{"compound": "YMg2In3", "space_group": "Immm", "method": "r2SCAN", "product of bulk resistivity and electron mean free path [10⁻¹⁶ Ω m²]": 24.8, "best-axis ρλ product [10⁻¹⁶ Ω m²]": 22.6, "resistivity–mean free path product along the least favorable axis [10⁻¹⁶ Ω m²]": 28.8, "degree of current spin polarization (negative when minority-spin dominated) [%]": 8}
{"compound": "1T-ZrTe2", "space_group": "P-3m1, no. 164", "method": "r2SCAN", "product of bulk resistivity and electron mean free path [10⁻¹⁶ Ω m²]": 50.8, "best-axis ρλ product [10⁻¹⁶ Ω m²]": 40.3, "resistivity–mean free path product along the least favorable axis [10⁻¹⁶ Ω m²]": 106.1, "degree of current spin polarization (negative when minority-spin dominated) [%]": 0.00}